Simulation summary

1. intermetallic CaMg₂Zn (Cmcm): DFT-r2SCAN E above hull 64 meV per atom, cohesion energy 1.86 eV/atom, total DOS at the Fermi energy 0.52 per eV per atom, band value of the electronic specific heat coefficient 4.96 mJ/(mol K²), theoretical density 2.62 g cm⁻³